Compound & Symmetry & Functional & Result \\
\hline
C$_{14}$H$_{10}$Br$_2$Cu$_2$N$_4$ & C2/c & r2SCAN+rVV10 shifted to the HSE06 gap & calculated absorption onset relative to the band gap 0.00 eV; absorption threshold for vertical transitions at α = 10 μm⁻¹ 1.75 eV; 589 nm absorption coefficient due to k-conserving transitions 12 per μm; η$_{max}$ of an ideal 0.5 μm thick solar cell (direct transitions only) 25.8 % \\
GeHg$_2$Te$_4$ & I-4 & r2SCAN shifted to the HSE06 gap with spin–orbit coupling & calculated absorption onset relative to the band gap 0.00 eV; absorption threshold for vertical transitions at α = 10 μm⁻¹ 1.65 eV; 589 nm absorption coefficient due to k-conserving transitions 26 per μm; η$_{max}$ of an ideal 0.5 μm thick solar cell (direct transitions only) 15.5 % \\
CeN$_6$Sr$_3$Th$_2$ & C2/m & r2SCAN shifted to the HSE06 gap & calculated absorption onset relative to the band gap 0.09 eV; absorption threshold for vertical transitions at α = 10 μm⁻¹ 2.40 eV; 589 nm absorption coefficient due to k-conserving transitions 3.2 per μm; η$_{max}$ of an ideal 0.5 μm thick solar cell (direct transitions only) 20.8 % \\
YMnInS3 & Pnma & r2SCAN+rVV10 shifted to the HSE06 gap & calculated absorption onset relative to the band gap 0.44 eV; absorption threshold for vertical transitions at α = 10 μm⁻¹ 2.75 eV; 589 nm absorption coefficient due to k-conserving transitions 0.00 per μm; η$_{max}$ of an ideal 0.5 μm thick solar cell (direct transitions only) 9.3 % \\
Ag$_3$F$_6$Pd & P2$_1$/c & r2SCAN shifted to the HSE06 gap & calculated absorption onset relative to the band gap 0.08 eV; absorption threshold for vertical transitions at α = 10 μm⁻¹ 2.04 eV; 589 nm absorption coefficient due to k-conserving transitions 21 per μm; η$_{max}$ of an ideal 0.5 μm thick solar cell (direct transitions only) 24.9 % \\
AgBr$_6$CuRb & Cm & r2SCAN+rVV10 shifted to the HSE06 gap & calculated absorption onset relative to the band gap 0.16 eV; absorption threshold for vertical transitions at α = 10 μm⁻¹ 0.79 eV; 589 nm absorption coefficient due to k-conserving transitions 38 per μm; η$_{max}$ of an ideal 0.5 μm thick solar cell (direct transitions only) 18.1 % \\
Ca$_3$N$_3$Ta & Cmcm & r2SCAN shifted to the HSE06 gap & calculated absorption onset relative to the band gap 0.00 eV; absorption threshold for vertical transitions at α = 10 μm⁻¹ 1.23 eV; η$_{max}$ of an ideal 0.5 μm thick solar cell (direct transitions only) 33.4 % \\
CsLaTeBr2 & Cmcm & r2SCAN shifted to the HSE06 gap with spin–orbit coupling & calculated absorption onset relative to the band gap 0.00 eV; absorption threshold for vertical transitions at α = 10 μm⁻¹ 3.35 eV; 589 nm absorption coefficient due to k-conserving transitions 3.2 per μm; η$_{max}$ of an ideal 0.5 μm thick solar cell (direct transitions only) 28.7 % \\
chalcopyrite magnesium germanium diphosphide & - & r2SCAN shifted to the HSE06 gap & calculated absorption onset relative to the band gap 0.66 eV; absorption threshold for vertical transitions at α = 10 μm⁻¹ 2.92 eV; 589 nm absorption coefficient due to k-conserving transitions 0.00 per μm; η$_{max}$ of an ideal 0.5 μm thick solar cell (direct transitions only) 6.1 % \\
BaCuLuSe$_3$ & Cmcm & r2SCAN+rVV10 shifted to the HSE06 gap & calculated absorption onset relative to the band gap 0.81 eV; absorption threshold for vertical transitions at α = 10 μm⁻¹ 3.75 eV; 589 nm absorption coefficient due to k-conserving transitions 0.0052 per μm; η$_{max}$ of an ideal 0.5 μm thick solar cell (direct transitions only) 8.4 % \\
Cu4I2BrCl & I-42m & r2SCAN shifted to the HSE06 gap & calculated absorption onset relative to the band gap 0.03 eV; absorption threshold for vertical transitions at α = 10 μm⁻¹ 4.12 eV; 589 nm absorption coefficient due to k-conserving transitions 0.00 per μm; η$_{max}$ of an ideal 0.5 μm thick solar cell (direct transitions only) 14.7 % \\
Cu2ZnSnSe3S & P1 & r2SCAN shifted to the HSE06 gap & calculated absorption onset relative to the band gap 0.04 eV; absorption threshold for vertical transitions at α = 10 μm⁻¹ 1.80 eV; 589 nm absorption coefficient due to k-conserving transitions 27 per μm; η$_{max}$ of an ideal 0.5 μm thick solar cell (direct transitions only) 29.0 % \\
La$_2$MnO$_{12}$Ra$_2$W$_2$ & R-3m & r2SCAN+U shifted to the HSE06 gap & calculated absorption onset relative to the band gap 0.17 eV; absorption threshold for vertical transitions at α = 10 μm⁻¹ 2.89 eV; 589 nm absorption coefficient due to k-conserving transitions 0.00 per μm; η$_{max}$ of an ideal 0.5 μm thick solar cell (direct transitions only) 8.0 % \\
rubidium hexafluoroiridate(V) (RbIrF$_6$) & R-3m & r2SCAN shifted to the HSE06 gap & calculated absorption onset relative to the band gap 0.52 eV; absorption threshold for vertical transitions at α = 10 μm⁻¹ 3.17 eV; 589 nm absorption coefficient due to k-conserving transitions 0.076 per μm; η$_{max}$ of an ideal 0.5 μm thick solar cell (direct transitions only) 3.4 % \\
Br$_2$Ca$_3$Ge & Immm & r2SCAN+rVV10 shifted to the HSE06 gap & calculated absorption onset relative to the band gap 0.19 eV; absorption threshold for vertical transitions at α = 10 μm⁻¹ 1.68 eV; 589 nm absorption coefficient due to k-conserving transitions 16 per μm; η$_{max}$ of an ideal 0.5 μm thick solar cell (direct transitions only) 16.6 % \\
C$_{28}$H$_{20}$CoN$_8$O$_{12}$ & C2 & r2SCAN+rVV10 shifted to the HSE06 gap & calculated absorption onset relative to the band gap 0.08 eV; absorption threshold for vertical transitions at α = 10 μm⁻¹ 5.39 eV; 589 nm absorption coefficient due to k-conserving transitions 0.00 per μm; η$_{max}$ of an ideal 0.5 μm thick solar cell (direct transitions only) 4.3 % \\
Br$_8$H$_2$KOs & P-1 & r2SCAN+rVV10 shifted to the HSE06 gap & calculated absorption onset relative to the band gap 0.03 eV; absorption threshold for vertical transitions at α = 10 μm⁻¹ 1.81 eV; 589 nm absorption coefficient due to k-conserving transitions 22 per μm; η$_{max}$ of an ideal 0.5 μm thick solar cell (direct transitions only) 29.3 % \\
AsCuMg & Pnma & r2SCAN shifted to the HSE06 gap & calculated absorption onset relative to the band gap 0.18 eV; absorption threshold for vertical transitions at α = 10 μm⁻¹ 1.93 eV; 589 nm absorption coefficient due to k-conserving transitions 19 per μm; η$_{max}$ of an ideal 0.5 μm thick solar cell (direct transitions only) 10.2 % \\
F$_3$O$_2$V$_2$ & Cc & r2SCAN+U shifted to the HSE06 gap & calculated absorption onset relative to the band gap 0.01 eV; absorption threshold for vertical transitions at α = 10 μm⁻¹ 2.25 eV; 589 nm absorption coefficient due to k-conserving transitions 0.00 per μm; η$_{max}$ of an ideal 0.5 μm thick solar cell (direct transitions only) 20.1 % \\
C$_4$H$_8$N$_{10}$O$_2$ & P-1 & r2SCAN+rVV10 shifted to the HSE06 gap & calculated absorption onset relative to the band gap 0.09 eV; absorption threshold for vertical transitions at α = 10 μm⁻¹ 3.30 eV; 589 nm absorption coefficient due to k-conserving transitions 0.00 per μm; η$_{max}$ of an ideal 0.5 μm thick solar cell (direct transitions only) 2.9 % \\
C$_{13}$H$_{14}$N$_4$O$_5$ & P-1 & r2SCAN+rVV10 shifted to the HSE06 gap & calculated absorption onset relative to the band gap 0.01 eV; absorption threshold for vertical transitions at α = 10 μm⁻¹ 2.99 eV; 589 nm absorption coefficient due to k-conserving transitions 0.00 per μm; η$_{max}$ of an ideal 0.5 μm thick solar cell (direct transitions only) 5.0 % \\
Ca$_2$FeO$_6$Te & P-1 & r2SCAN+U shifted to the HSE06 gap & calculated absorption onset relative to the band gap 0.99 eV; absorption threshold for vertical transitions at α = 10 μm⁻¹ 4.59 eV; 589 nm absorption coefficient due to k-conserving transitions 0.00 per μm; η$_{max}$ of an ideal 0.5 μm thick solar cell (direct transitions only) 4.2 % \\
AcNaSr$_2$Te$_4$ & P2/m & r2SCAN+rVV10 shifted to the HSE06 gap & calculated absorption onset relative to the band gap 0.93 eV; absorption threshold for vertical transitions at α = 10 μm⁻¹ 3.02 eV; 589 nm absorption coefficient due to k-conserving transitions 0.0091 per μm; η$_{max}$ of an ideal 0.5 μm thick solar cell (direct transitions only) 5.6 % \\
Fe$_2$I$_8$Pb & C2/m & r2SCAN+U+rVV10 shifted to the HSE06 gap & calculated absorption onset relative to the band gap 0.08 eV; absorption threshold for vertical transitions at α = 10 μm⁻¹ 2.35 eV; 589 nm absorption coefficient due to k-conserving transitions 1.0 per μm; η$_{max}$ of an ideal 0.5 μm thick solar cell (direct transitions only) 19.5 % \\
GeSbTe$_3$ & R-3 & r2SCAN+rVV10 shifted to the HSE06 gap & calculated absorption onset relative to the band gap 0.31 eV; absorption threshold for vertical transitions at α = 10 μm⁻¹ 1.36 eV; 589 nm absorption coefficient due to k-conserving transitions 54 per μm; η$_{max}$ of an ideal 0.5 μm thick solar cell (direct transitions only) 14.5 % \\
BiInS$_5$Sn$_2$ & Cmc2$_1$ & r2SCAN shifted to the HSE06 gap with spin–orbit coupling & calculated absorption onset relative to the band gap 0.06 eV; absorption threshold for vertical transitions at α = 10 μm⁻¹ 1.92 eV; 589 nm absorption coefficient due to k-conserving transitions 19 per μm; η$_{max}$ of an ideal 0.5 μm thick solar cell (direct transitions only) 31.2 % \\
CuLiPa$_2$S$_5$ & Cmc2$_1$ & r2SCAN shifted to the HSE06 gap & calculated absorption onset relative to the band gap 0.05 eV; absorption threshold for vertical transitions at α = 10 μm⁻¹ 1.01 eV; 589 nm absorption coefficient due to k-conserving transitions 24 per μm; η$_{max}$ of an ideal 0.5 μm thick solar cell (direct transitions only) 20.5 % \\
BiMg30CoO32 & P4/mmm & r2SCAN+U shifted to the HSE06 gap & calculated absorption onset relative to the band gap 1.39 eV; absorption threshold for vertical transitions at α = 10 μm⁻¹ 4.97 eV; 589 nm absorption coefficient due to k-conserving transitions 0.00 per μm; η$_{max}$ of an ideal 0.5 μm thick solar cell (direct transitions only) 0.4 % \\
AtBa$_2$N & R-3m & r2SCAN+rVV10 shifted to the HSE06 gap & calculated absorption onset relative to the band gap 0.43 eV; absorption threshold for vertical transitions at α = 10 μm⁻¹ 2.95 eV; 589 nm absorption coefficient due to k-conserving transitions 0.15 per μm; η$_{max}$ of an ideal 0.5 μm thick solar cell (direct transitions only) 12.4 % \\
Ag$_3$Sc$_2$Te$_6$Y & C2/m & r2SCAN+rVV10 shifted to the HSE06 gap & calculated absorption onset relative to the band gap 0.56 eV; absorption threshold for vertical transitions at α = 10 μm⁻¹ 2.09 eV; 589 nm absorption coefficient due to k-conserving transitions 11 per μm; η$_{max}$ of an ideal 0.5 μm thick solar cell (direct transitions only) 17.1 % \\
CrPS$_2$Se$_2$ & C2/m & r2SCAN+rVV10 shifted to the HSE06 gap & calculated absorption onset relative to the band gap 0.51 eV; absorption threshold for vertical transitions at α = 10 μm⁻¹ 2.40 eV; 589 nm absorption coefficient due to k-conserving transitions 5.9 per μm; η$_{max}$ of an ideal 0.5 μm thick solar cell (direct transitions only) 19.2 % \\
As$_4$Ba$_2$CaIn$_2$ & C2/m & r2SCAN+rVV10 shifted to the HSE06 gap & calculated absorption onset relative to the band gap 0.29 eV; absorption threshold for vertical transitions at α = 10 μm⁻¹ 1.91 eV; 589 nm absorption coefficient due to k-conserving transitions 14 per μm; η$_{max}$ of an ideal 0.5 μm thick solar cell (direct transitions only) 19.5 % \\